DFT results

Within HSE, a random substitutional alloy of BaW$_{0.35}$Mo$_{0.65}$O$_{4}$ (space group I4$_{1}$/a) is found to have an E$_{c}$(k) − E$_{VBM}$ at zone-boundary k = (0, 0, 1) of 5.74 eV, an energy gap E$_{g}$ from the VBM to the CB valley at k ≈ (0.38, 0.36, 1) of 5.79 eV and an energy gap E$_{g}$ from the VBM to the CB valley at k ≈ (0.3, 0.06, 1) of 5.87 eV.